Simulation summary

crystal; space group; system; functional; result
Ca3GeSe4; Pmm2; Ca diffusion via vacancies, ion charge: 2, path: the easiest; r2SCAN+rVV10 on a learned potential's paths; diffusion barrier 1.29 eV
Ti3SO5; P31m; -; rVV10; highest phonon frequency at q = 0 for the cell used in the calculation 599.1 cm⁻¹